DFT results

compound; space group; case; functional; result
Pb2LaS3; P-3m1; -; GGA-PBEsol; lowest zone-center optical phonon frequency (negative if imaginary) 48.37 cm-1
HfTiS2Se2; C2/m; 2D sheet, 2-layer; rVV10; cleavage energy 0.43 J/m^2
thallium manganese tin telluride (Tl3MnSn2Te6); C2/m; -; r²SCAN+rVV10; Mn local moment 4.27 Bohr magnetons
BaIn2Sn2; I4/mmm; -; r²SCAN; "5d-projected local density of states at the Fermi level per eV per barium atom 0.43; 5s-projected local density of states at the Fermi level per eV per indium atom 0.11; 5p-projected local density of states at the Fermi level per eV per indium atom 0.23; 5s-projected local density of states at the Fermi level per eV per tin atom 0.084; 5p-projected local density of states at the Fermi level per eV per tin atom 0.41"